{"formula": "Ga3Sc", "sg": "R-3m, #166", "xc": "DFT-r2SCAN", "Sc 3d electron count per atom (filled states)": 2.1, "occupied Sc 3d band centre relative to E_F [eV]": -2.24, "Ga 4s electron count per atom (filled states)": 1.1, "occupied Ga 4s band centre relative to E_F [eV]": -6.42, "Ga 4p electron count per atom (filled states)": 2.1, "occupied Ga 4p band centre relative to E_F [eV]": -3.92}
{"formula": "Pd2Ca3Sr4", "sg": "C2/m, #12", "xc": "DFT-r2SCAN", "bulk modulus K [GPa]": 20}
{"formula": "SnPd2Dy(100)", "sg": "Fm-3m, #225", "case": "terminated by 2 Pd, with DySn beneath", "xc": "DFT-r2SCAN", "vacuum work function [eV]": 4.5}
{"formula": "GaSn3N", "sg": "Cmcm, #63", "xc": "MACE-MPA-0 (machine-learned potential)", "remark": "doubtful: it relaxed to a cell whose proportions differ from the given one's by over 8%", "lowest zone-center optical phonon frequency (negative if imaginary) [1/cm]": -235.3}
{"formula": "NiInSb", "sg": "F-43m, #216", "xc": "r2SCAN+rVV10", "density of electronic states g(E) within roughly 0.2 eV on either side of the Fermi level [states/eV per atom]": 0.332, "average Fermi velocity [10⁵ m/s]": 7.600}
{"formula": "Li2La2Co15", "sg": "R-3m", "xc": "DFT-r2SCAN", "bulk modulus K [GPa]": 124}
{"formula": "NiB2", "sg": "Pmmn, #59", "xc": "DFT (LDA)", "net spin moment [μ_B/atom]": 0.0}
{"formula": "K2AuP", "sg": "Cmcm", "case": "P vacancy", "xc": "DFT-HSE06", "transition level ε(0/+1) measured from the VBM [eV]": 1.46, "donor ionization energy (0/+1) [eV]": 0.04}
{"formula": "rock salt PbPo(100)", "case": "atoms: as cut", "xc": "HSE06, as a correction to r2SCAN+rVV10", "surface HSE06 ionisation potential (IP) [eV]": 4.49, "depth of the HSE06 conduction band minimum below the vacuum level [eV]": 3.98}
{"formula": "Cu3OF5", "sg": "P-1, #2", "xc": "DFT-r2SCAN", "modulus of rigidity [GPa]": 36.2, "Young modulus [GPa]": 95.4, "Poisson ratio": 0.32, "ρ_calc [g/cm3]": 5.08, "bulk modulus [GPa]": 79.8, "Ranganathan–Ostoja-Starzewski anisotropy index": 1.6}
{"formula": "SrS2", "sg": "I4/mcm", "case": "F on S's site", "xc": "r2SCAN with HSE06 band edges", "remark": "further charges may be stable", "unpaired electron count at charge 0": 1, "unpaired electron count at charge -1": 0.00}
{"formula": "Co3FeGe", "sg": "Cmcm, #63", "case": "pressure: 4 GPa", "xc": "vdW-DF2", "computed E_gap [eV]": 0.0}